{"formula": "CsCoBr3", "sg": "Pm-3m", "xc": "HLE17", "remark": "not the ground state", "magnetization M [Bohr magnetons per atom]": 0.5}
{"formula": "ScIr₂Co intermetallic", "sg": "#123", "xc": "DFT-PBEsol", "calculated band gap Eg [eV]": 0.0}
{"formula": "SrPtSb-type BaPtAs", "xc": "DFT-r2SCAN", "E_form [eV/atom]": -1.1}
{"formula": "Mg₃PtH₆ (magnesium platinum hydride)", "sg": "#36", "xc": "DFT-r2SCAN", "effective mass of electrons [m_e]": 1.10}